Calculated properties

Crystal & Symmetry & System & Method & Result \\
\hline
CaAgVO$_4$ & Pnma & n-type carriers & r²SCAN + SOC & S at carrier concentration 1e+18 cm⁻³ and T = 900 K -755 uV/K; S at carrier concentration 1e+19 cm⁻³ and T = 900 K -557 uV/K; S at carrier concentration 1e+20 cm⁻³ and T = 900 K -360 uV/K; S at carrier concentration 1e+21 cm⁻³ and T = 900 K -172 uV/K \\
SrCa$_2$Se$_3$ & P$\bar{3}$m1 & point defect F$_{\mathrm{Se}}$, Wyckoff position 2d (1/3, 2/3, 0.82), most favorable growth conditions for the defect & r²SCAN+rVV10 with HSE06 band edges & ΔE$_f$(q = +1) with the Fermi energy at the VBM -1.60 eV; ΔE$_f$(q = 0) with the Fermi energy at the VBM 1.32 eV \\